Simulation summary

* Zr₃Ir₂CuZnAl₂ (Amm2, No. 38): DFT (r2SCAN) absorption of a small sphere in water (400 to 700 nm) 13 μm²/μm³, absorption of a small sphere in water (700 to 1350 nm) 3.8 μm²/μm³
* chalcopyrite Ga₀.₅Al₀.₅P, absolute temperature 600 K: DFT (r2SCAN) lattice thermal conductivity (a) 20 W/(m K), lattice thermal conductivity (b) 20 W/(m K), lattice thermal conductivity (c) 20 W/(m K)
* VFeF₆ (R3̄, No. 148): DFT (r2SCAN) lattice constant a 5.090 Å, lattice constant c 13.43 Å
* zinc blende Si₀.₅Ge₀.₅, V_Si–Sn_Ge center, chemically ordered alloy: DFT (r2SCAN) transition level above valence band (+1/0) 0.01 eV, transition level above valence band (0/-1) 0.25 eV, transition level above valence band (-1/-2) 0.51 eV
* CuAu₁₁Si₂ (Cm, No. 8), pair in the far arrangement: MACE-MPA-0 (machine-learned potential) interaction energy of the pair (negative for attraction) -0.034 eV
* Zr₂Fe₁₂P₇ (P6̄, No. 174): DFT (r2SCAN) interband ε2 (0.5 eV) 32, interband ε2 (0.75 eV) 31, interband ε2 (1 eV) 34, interband ε2 (1.25 eV) 32, interband ε2 (1.5 eV) 28, interband ε2 (2 eV) 25
* rock-salt ScP (Fm-3m): DFT (r2SCAN) unscreened plasma energy of free electrons 2.71 eV, lowest plasmon 0.64 eV, width of clear window above plasmon 0.26 eV, sunlight absorbed by an opaque piece 58 %, daylight through a 10 nm film 33 %, mean interband ε2 from 800 to 2500 nm 7.7
* K₃Ag₂SnCl₉ (P3̄m1, No. 164): r2SCAN+rVV10 states at the Fermi level 0.031 per eV per atom
* MgPtAl3 (P21/m): DFT (r2SCAN) absorption of a small sphere in water (400 to 700 nm) 13 μm²/μm³, absorption of a small sphere in water (700 to 1350 nm) 3.8 μm²/μm³
* Sc3BO6 (Pnma), (100) surface: DFT (r2SCAN) surface energy 1.49 J/m2
* Tb₃WO₆(BO₃) (P6₃, No. 173), V_O defect, Wyckoff position 6c at (0.2, 0.73, 0.67), growth conditions giving the defect its lowest formation energy: r2SCAN with HSE06 band edges (remark: further charges may be stable) formation energy with Fermi level in mid gap -0.71 eV
* Lu3B5O12 (Pmna), B vacancy, site 8i at 0.2 0.47 0.85: r2SCAN with HSE06 band edges (remark: further charges may be stable) emission width at 300 K (electron capture at charge -2) 0.68 eV
* CaNiTi(PO4)3 (R3c): r2SCAN+U magnetisation 0.051 T, spin polarisation at Fermi level 100 %
* NH₄Ti(C₂O₄)₂·2H₂O (P6₄22, No. 181): r2SCAN+U+rVV10 energy above hull 64 meV/atom, density 1.86 g/cm³
* Ge(111) covered by NbAu₂: DFT (r2SCAN) interface energy 0.91 J/m²
* ZnNi₉O₁₀ (P1̄, No. 2), V_O⁰ defect: r2SCAN+U change of the net moment by a vacancy 0.00 μB